Calculated properties

At the derived from displacements and Berry phases for the dielectric response (r²SCAN) level, LaMgO6RuSr in P2_1 shows a lowest polar transverse optical phonon frequency ωTO of 78 cm^-1.